Computed values

r2SCAN gives Fe5IrSi2 [P-4m2] a conventional cell volume (Z = 1) of 93.20 Å³.

r2SCAN predicts that TcAl₄ [Im3̄m, no. 229] has a conventional cell volume (10 atoms) of 191.8 Å³.